According to rigid-ion Morse (force field), 2H-CuScO2 has a cell volume V (8 atoms) of 101.8 Å³.
At the PET-MAD-S 1.6 (machine-learned potential) level, WTiN (Cm) shows a unit-cell volume (Z = 6) of 216.6 Å³.
According to HSE06, IrNbTaTi (F-43m) has a volume of the unit cell of 256.1 Å³ and a number of atoms in the cell of 16.
According to r2SCAN, half-Heusler RuNbSb (F-43m) has a cell volume V (12 atoms) of 234.1 Å³.
At the r2SCAN+U level, BaSrLaWO6 (P-1) shows a unit cell volume of 311.0 Å³ and a number of formula units Z of 2.
According to MACE-MPA-0 (machine-learned potential), GaInFe4N2 (P-6m2) has a unit cell volume of 90.77 Å³ and a number of formula units Z of 1.
According to r2SCAN, Mn3SiC (I4/mcm) (remark: doubtful) has a cell volume of 225.0 Å³ and a number of atoms in the cell of 20.
According to PBEsol, GaAgKBO4 (I-4) has a unit-cell volume (16 atoms) of 190.2 Å³.
At the PET-OMAD-S (machine-learned potential) level, CuAlSe2 (copper aluminum selenide) (Fdd2) shows a unit cell volume (Z = 8) of 681.3 Å³.
At the r2SCAN level, c-zirconium(IV) oxide shows a conventional cell volume (Z = 4) of 132.0 Å³ and a volume per atom of 11.00 Å³.
According to r2SCAN+rVV10, W3P2Se6F6 (P321) has a unit-cell volume (Z = 1) of 355.5 Å³.
At the r2SCAN level, SnKAs (P63mc) shows a volume of the unit cell of 190.3 Å³, a number of formula units Z of 2 and a volume per atom of 31.71 Å³.